Calculated properties

r2SCAN+rVV10 gives I41/amd HfSiO4(110) on Pnma GaO2H(100) an interfacial work of separation of 1.34 J m⁻², a minimum interfacial distance of 1.62 angstrom and an interface dipole (ID) of 1.10 eV.

r2SCAN gives Ag1 Sn2 Sr1 (Cmcm) a volume of 27.9 Å^3/atom.